DFT results

crystal, space group, method, result
LiMnO4, Cmcm, DFT (r2SCAN), magnetic moment 0.0 μB per atom
rhombohedral KBiSe2, R-3m, DFT (r2SCAN), theoretical density 5.51 g/cm³; energy relative to the most stable decomposition products -59 meV atom⁻¹; atomisation energy per atom 2.97 eV/atom